CsIn3Al2Te8 in C2/m, No. 12 by r2SCAN+rVV10 → net spin moment 0.0 μB per atom
GaSb, doped with 10^19.6 cm⁻³ Zn, grown at 600 °C with anion share 0.5 by r2SCAN → log10 of the free hole concentration p in cm⁻³ 19.60, acceptor transition level relative to the VBM 0.0106 eV, chemical-potential supersaturation -0.598 eV
Cs3P2Cl9 in P-3m1, No. 164 by BLYP → theoretical widest DOS gap near the Fermi level E_F 2.204 eV, theoretical highest occupied to lowest unoccupied eigenvalue gap 2.204 eV
GdMoO3 in Pnma by DFT (r2SCAN) → D_calc 8.05 g/cm³, E_coh 6.39 eV/atom
GdFeH4 in Cmcm, No. 63, element: H by a learned potential, harmonic, on a structure that the potential relaxed and DFT didn't → lowest zone-center optical phonon frequency (MLIP, imaginary shown as negative) -301 cm-1, highest Γ-point phonon frequency without LO-TO splitting (machine-learning potential) 2089 cm-1, MLIP-predicted frequency of the softest cell-doubling mode (negative for an unstable mode) -291 cm-1, most negative phonon frequency (MLIP, 0 if no imaginary modes) -301 cm-1, MLIP maximum phonon frequency 2089 cm-1
K2Ag3BH4 in P3m1 by DFT (r2SCAN) → net spin moment 0.0 μB per atom
C (carbon) in R-3m, No. 166, (0001) in-plane biaxial strain of -3% by r2SCAN+rVV10 → E(ε) − E(0) 68.94 meV atom⁻¹, avg. in-plane stress (+ = tension) -43.86 GPa
LuFe2Ge2 in P4/nmm by DFT (r2SCAN) → D_calc 8.93 g/cm³, energy above the convex hull of competing phases 142 meV atom⁻¹, E_coh 4.56 eV/atom, electronic density of states at the Fermi level N(E_F) 0.55 per eV per atom
ordered ZnS0.5Se0.5 in P3m1, No. 156 by DFT (PBEsol) → K_0 71 GPa
hexagonal-diamond germanium, under uniaxial strain of -2.25% in the [11-20] direction, other dimensions fixed by PET-OMAD-S (machine-learned potential) → wavenumber of the lowest-lying optical phonon at the Brillouin zone centre (negative if imaginary) 54.30 cm-1
LiPt2Zn in Fm-3m by DFT (r2SCAN) → D_calc 14.39 g/cm³, E_coh 4.24 eV/atom, electronic density of states at the Fermi level N(E_F) 0.28 per eV per atom
Ba3OsON4 in P63mc by DFT (r2SCAN) → D_calc 6.55 g/cm³, energy above the convex hull of competing phases 83 meV atom⁻¹, E_coh 5.12 eV/atom